{"formula": "orthorhombic Al₄ZrTiO₁₀", "sg": "Amm2, orthorhombic", "xc": "rigid-ion Morse (force field)", "conventional cell volume [Å³]": 342.1, "number of formula units Z": 2}
{"formula": "tetragonal GeTa₂C₂Sn", "sg": "I4̄m2, tetragonal", "xc": "GGA-PBEsol", "conventional cell volume [Å³]": 206.3, "number of formula units Z": 2}
{"formula": "Tl2InPuCl8", "sg": "P2/m", "xc": "r2SCAN+rVV10", "conventional cell volume [Å³]": 369.6, "number of atoms in the cell": 12}
{"formula": "monoclinic Li₂MnF₄", "sg": "P2₁/c, monoclinic", "xc": "r2SCAN+U", "conventional cell volume (Z = 2) [Å³]": 166.0}
{"formula": "monoclinic Pt₂IrO₆", "sg": "C2/m, monoclinic", "xc": "r²SCAN", "conventional cell volume [Å³]": 200.2, "number of formula units Z": 2}
{"formula": "hexagonal Ru₄Ir₃B₃", "sg": "P6₃mc, hexagonal", "xc": "r²SCAN", "conventional cell volume [Å³]": 233.0, "number of formula units Z": 2, "volume per atom [Å³]": 11.65}
{"formula": "monoclinic In₅P₃As₂", "sg": "C2, monoclinic", "xc": "PET-OMAD-S (machine-learned potential)", "conventional cell volume [Å³]": 529.8, "number of atoms in the cell": 20, "volume per atom [Å³]": 26.49}
{"formula": "Mg2CrBi", "sg": "P-1", "xc": "r2SCAN+rVV10", "conventional cell volume [Å³]": 1881, "number of atoms in the cell": 80}
{"formula": "tetragonal Na₃TaSe₄", "sg": "P4̄2₁c, tetragonal", "xc": "r2SCAN+rVV10", "conventional cell volume [Å³]": 407.2, "number of formula units Z": 2}
{"formula": "orthorhombic perovskite lanthanum gallate", "xc": "HISS", "conventional cell volume [Å³]": 232.6, "number of atoms in the cell": 20}
{"formula": "monoclinic NaAgO₂", "sg": "C2/c, monoclinic", "xc": "r2SCAN+D4", "conventional cell volume (Z = 4) [Å³]": 232.6}
{"formula": "Mg2La3In", "sg": "P4/mmm", "xc": "PET-MAD-S 1.6 (machine-learned potential)", "conventional cell volume (6 atoms) [Å³]": 188.1}
{"formula": "hexagonal YAuO₂", "sg": "P6₃/mmc, hexagonal", "xc": "GGA-PBEsol", "conventional cell volume (8 atoms) [Å³]": 129.3}
{"formula": "Lu2MoWN6", "sg": "R3", "xc": "r²SCAN", "conventional cell volume (hexagonal axes) [Å³]": 367.0, "number of formula units Z": 3, "volume per atom [Å³]": 12.23}
{"formula": "orthorhombic MgCoGe₂", "sg": "Cmcm, orthorhombic", "xc": "r²SCAN", "conventional cell volume (16 atoms) [Å³]": 240.8, "volume per atom [Å³]": 15.05}
{"formula": "orthorhombic PbSi₄C", "sg": "Imm2, orthorhombic", "xc": "optB88-vdW", "conventional cell volume (12 atoms) [Å³]": 242.4}
{"formula": "tetragonal Pb₄SSe₃", "sg": "P4/mmm, tetragonal", "xc": "GFN1-xTB (tight binding)", "conventional cell volume (8 atoms) [Å³]": 202.2, "volume per atom [Å³]": 25.28}
{"formula": "tetragonal PbSrTi₂O₆", "sg": "P4/mmm, tetragonal", "xc": "GGA-PBE", "conventional cell volume (10 atoms) [Å³]": 123.5}
{"formula": "tetragonal RbIn₂Cl₂F₅", "sg": "I4/mmm, tetragonal", "xc": "r2SCAN+rVV10", "conventional cell volume [Å³]": 402.6, "number of formula units Z": 2}
{"formula": "tetragonal Mg₂Cd₃Se₅", "sg": "I4̄m2, tetragonal", "xc": "BLYP", "conventional cell volume [Å³]": 593.6, "number of atoms in the cell": 20, "volume per atom [Å³]": 29.68}
{"formula": "AgBrCl", "sg": "P2/m", "xc": "HSE06+D3(BJ)", "conventional cell volume [Å³]": 151.3, "number of formula units Z": 2}
{"formula": "rhombohedral NaBiS₂ (sodium bismuth sulfide)", "sg": "R3̄m, rhombohedral", "xc": "PBE+D3(BJ)", "conventional cell volume (hexagonal axes) [Å³]": 282.8, "number of formula units Z": 3, "volume per atom [Å³]": 23.56}
{"formula": "rhombohedral SnSb₂Te₄", "sg": "R3̄m, rhombohedral", "xc": "r2SCAN+rVV10", "conventional cell volume (hexagonal axes, 21 atoms) [Å³]": 686.3, "volume per atom [Å³]": 32.68}
{"formula": "EuSnN2", "sg": "P3m1", "xc": "GGA-PBEsol", "conventional cell volume [Å³]": 70.34, "number of formula units Z": 1}
{"formula": "skutterudite rhodium triantimonide", "xc": "DFT-LDA", "conventional cell volume [Å³]": 774.7, "number of atoms in the cell": 32}
{"formula": "Cu16CdGa15Se16S15I", "sg": "P1", "xc": "r2SCANh", "conventional cell volume [Å³]": 1318, "number of atoms in the cell": 64}
{"formula": "tetragonal TaNbS₅", "sg": "I4mm, tetragonal", "xc": "GGA-PBEsol", "conventional cell volume (Z = 2) [Å³]": 469.8}
{"formula": "PoPBr", "sg": "P3m1", "xc": "rev-vdW-DF2", "conventional cell volume [Å³]": 81.83, "number of atoms in the cell": 3, "volume per atom [Å³]": 27.28}
{"formula": "rhombohedral Rb₄NiF₆", "sg": "R3̄c, rhombohedral", "xc": "r2SCAN+U", "conventional cell volume (hexagonal axes) [Å³]": 1238, "number of atoms in the cell": 66}
{"formula": "tetragonal SrGeSSe", "sg": "P4/mmm, tetragonal", "xc": "PET-MAD-S 1.6 (machine-learned potential)", "conventional cell volume [Å³]": 103.2, "number of atoms in the cell": 4, "volume per atom [Å³]": 25.80}
{"formula": "tetragonal LaPdSi", "sg": "I4₁md, tetragonal", "xc": "HSE", "conventional cell volume [Å³]": 267.5, "number of atoms in the cell": 12}
{"formula": "rhombohedral LaGaIn₂O₆", "sg": "R3, rhombohedral", "xc": "MACE-MPA-0+D3(BJ) (machine-learned potential)", "conventional cell volume (hexagonal axes) [Å³]": 384.7, "number of formula units Z": 3}